Calculated properties

Compound, Symmetry, Theory, Result
TaNb2Ir3, P4/mmm, DFT-r2SCAN, average QTAIM charge of Ta 1.33 e; average QTAIM charge of Nb 1.22 e; average QTAIM charge of Ir -1.25 e
C₁₂H₁₆Te₂, P2₁, r2SCAN+rVV10, average QTAIM charge of H 0.02 e; average QTAIM charge of Te 0.68 e
AgBaF₆Rh, P312, DFT-r2SCAN, average QTAIM charge of Ag 0.78 e; average QTAIM charge of Ba 1.77 e; average QTAIM charge of Rh 1.68 e; average QTAIM charge of F -0.70 e
Ge₃Pt₄SbSr₂, P-4m2, DFT-r2SCAN, average QTAIM charge of Sr 1.44 e; average QTAIM charge of Pt -1.04 e; average QTAIM charge of Ge 0.31 e; average QTAIM charge of Sb 0.37 e